Computed values

When CaMg2In2 (I4/mmm, tetragonal) is calculated with DFT (r2SCAN), the Mg quadrupolar coupling magnitude is 2.89 MHz, the Mg NQR frequency ν_NQR (highest line) is 0.866 MHz, the electric field gradient Vzz at In is -5.98 ×10²¹ V/m², the quadrupole asymmetry parameter for indium is 0.00, the In quadrupolar coupling magnitude is 112 MHz and the In NQR frequency ν_NQR (highest line) is 18.6 MHz.